Q: What does r2SCAN give for KNaS2O7 in P1, #1?
A: The magnetic moment is 0.00 μB per formula unit.

Task: estimate the r2SCAN result for ScHfIr2BiTe in I-4.
Answer: total magnetic moment per formula unit 0.00 μB

Task: estimate the r2SCAN result for HoH2O2Cl in P21/m, #11 (remark: other calculations of this phase find no net moment).
Answer: total magnetic moment 4.00 μB/formula unit

Q: What does r2SCAN give for NiCrPO5 in C2/c, #15?
A: The total magnetic moment is 0.00 μB/formula unit.

Task: estimate the r2SCAN result for BaZrRuGeO in P4/nmm, #129.
Answer: net moment per formula unit 0.00 μB

Q: What does r2SCAN give for La3MgAg4 in P4/mmm?
A: The magnetic moment per formula unit is 0.21 μB.

Task: estimate the PBE result for ZrFePd in Imma (remark: another spin order may be lower).
Answer: magnetic moment per formula unit 1.5 μB

Task: estimate the r2SCAN result for Chevrel-phase CeMo6Se8 in R-3, #148 (remark: the magnetic order is undecided).
Answer: total spin moment 0.50 μB per formula unit

Q: What does r2SCAN+rVV10 give for Li4Sr2SbTe2Br in P3m1, #156?
A: The net moment is 0.00 μB/formula unit.

Q: What does r2SCAN give for PbSi5O12 in C2/m?
A: The total spin moment per formula unit is 0.00 μB.

Task: estimate the r2SCAN+rVV10 result for SrCl2 in P63mc.
Answer: net moment per formula unit 0.00 μB

Q: What does PBE+U give for Cr2GeO5 in Cmc21, #36 (remark: another spin order may be lower)?
A: The magnetic moment per formula unit is 6.0 μB.

Q: What does r2SCAN give for Cr4O in C222, #21?
A: The magnetic moment per formula unit is 0.00 μB.

Q: What does HSE06 give for GdOH in P4/nmm, #129 (remark: other calculations of this phase find no net moment)?
A: The total magnetization is 7.00 μB per formula unit.

Q: What does r2SCAN give for Ta2VC2 in R-3m?
A: The magnetic moment is 0.00 μB/formula unit.

Q: What does PBE+U give for AgCrMnO4 in Cmcm, #63 (remark: another spin order may be lower)?
A: The total magnetic moment per formula unit is 6.00 μB.

Task: estimate the r2SCAN result for La11Mg9Co4 in Cmmm, #65.
Answer: magnetic moment per formula unit 3.46 μB

Task: estimate the r2SCAN result for CaLaCoPtO6 in Pc, #7.
Answer: total spin moment per formula unit 0.00 μB

Q: What does r2SCAN give for NdCu2Ge2 in I4/mmm, #139 (remark: 4f moments left out)?
A: The net moment per formula unit is 0.00 μB.

Task: estimate the r2SCAN result for Co2Ni4B in Pbcm.
Answer: magnetic moment per formula unit 0.00 μB

Q: What does r2SCAN give for hexagonal FeGe in P6/mmm (remark: other calculations of this phase find no net moment)?
A: The total spin moment per formula unit is 2.20 μB.

Q: What does r2SCAN give for Fe4CoGa5 in P4/mmm, #123 (remark: another spin order may be lower)?
A: The magnetic moment is 8.56 μB per formula unit.

Q: What does r2SCAN give for cubic dysprosium sesquioxide (remark: 4f moments left out)?
A: The total spin moment is 0.00 μB per formula unit.

Task: estimate the r2SCAN result for NaLi2In3Se3S3 in P31m, #157.
Answer: total spin moment per formula unit 0.00 μB